Computed values

Mg2FeRuO6 in R3, rhombohedral by r2SCAN+U => mass-specific isochoric heat capacity at 298 K 0.613 kJ/(kg K)
CaS3O10 in P2_1/c, monoclinic by r²SCAN => mass-specific isochoric heat capacity at 298 K 0.750 kJ/(kg K)